Calculations on C2Hf4STe (#187) with DFT (r2SCAN) yield an unsigned quadrupole coupling constant (QCC) of S of 3.49 MHz and a frequency of the uppermost S NQR line of 1.75 MHz.

Calculations on intermetallic La2MgIr3Sn4 (#115) with DFT (r2SCAN) yield an unsigned quadrupole coupling constant (QCC) of Mg of 0.958 MHz and a frequency of the uppermost Mg NQR line of 0.287 MHz.

With DFT (r2SCAN), we obtain for intermetallic SrPdCuAl (#160) an unsigned quadrupole coupling constant (QCC) of Pd of 143 MHz, a frequency of the uppermost Pd NQR line of 42.8 MHz, an electric field gradient V_zz at Cu of 6.22 ×10²¹ V/m², an electric field gradient asymmetry η at the copper nucleus of 0.00, an unsigned quadrupole coupling constant (QCC) of Cu of 33.1 MHz and a frequency of the uppermost Cu NQR line of 16.5 MHz.

Calculations on anti-ThCr2Si2-type BiLa2O2 with DFT (r2SCAN) yield an unsigned quadrupole coupling constant (QCC) of Bi of 804 MHz, a frequency of the uppermost Bi NQR line of 134 MHz, an electric field gradient V_zz at O of 0.59 ×10²¹ V/m², an electric field gradient asymmetry η at the oxygen nucleus of 0.00, an unsigned quadrupole coupling constant (QCC) of O of 0.362 MHz and a frequency of the uppermost O NQR line of 0.109 MHz.

With r²SCAN+rVV10, we obtain for the potassium sodium indium iodide K2NaIn3I6 (#12) an unsigned quadrupole coupling constant (QCC) of Na of 1.29 MHz and a frequency of the uppermost Na NQR line of 0.646 MHz.

Calculations on the yttrium nickel germanide Y2NiGe (#11) with DFT (r2SCAN) yield an unsigned quadrupole coupling constant (QCC) of Ge of 11.3 MHz and a frequency of the uppermost Ge NQR line of 1.87 MHz.

With DFT (r2SCAN), we obtain for intermetallic TiNi9In2 (#123) an unsigned quadrupole coupling constant (QCC) of In of 4.39 MHz and a frequency of the uppermost In NQR line of 0.731 MHz.

With r²SCAN+U, we obtain for CaLaCrVO6 (Pc) an unsigned quadrupole coupling constant (QCC) of La of 50.5 MHz, a frequency of the uppermost La NQR line of 10.6 MHz, an electric field gradient V_zz at Cr of 2.70 ×10²¹ V/m², an electric field gradient asymmetry η at the chromium nucleus of 0.50, an unsigned quadrupole coupling constant (QCC) of Cr of 9.79 MHz and a frequency of the uppermost Cr NQR line of 5.09 MHz.

Calculations on C22H26F4I2N4O2 (#2) with r²SCAN+rVV10 yield an unsigned quadrupole coupling constant (QCC) of I of 2014 MHz and a frequency of the uppermost I NQR line of 604 MHz.

Calculations on HNaO7Se2Zn2 (#62) with DFT (r2SCAN) yield an unsigned quadrupole coupling constant (QCC) of H of 0.298 MHz and a frequency of the uppermost H NQR line of 0.225 MHz.

Calculations on Cs2PtCl4 (P4/mmm) with r²SCAN+rVV10 yield an unsigned quadrupole coupling constant (QCC) of Cl of 39.0 MHz and a frequency of the uppermost Cl NQR line of 19.6 MHz.

Calculations on SrIrZnGa2 (P4/mmm) with DFT (r2SCAN) yield an unsigned quadrupole coupling constant (QCC) of Zn of 47.8 MHz, a frequency of the uppermost Zn NQR line of 14.4 MHz, an electric field gradient V_zz at Ga of -22.4 ×10²¹ V/m², an electric field gradient asymmetry η at the gallium nucleus of 0.13, an unsigned quadrupole coupling constant (QCC) of Ga of 92.4 MHz and a frequency of the uppermost Ga NQR line of 46.3 MHz.